Computed values

## P-3m1 TiSe<sub>2</sub>(0001) on a Fm-3m ZrC(100) substrate
r2SCAN+rVV10 results
ideal work of separation: 0.694 J/m^2
smallest cross-interface atomic separation: 2.93 angstrom
work function difference (TiSe<sub>2</sub> minus ZrC): 1.38 eV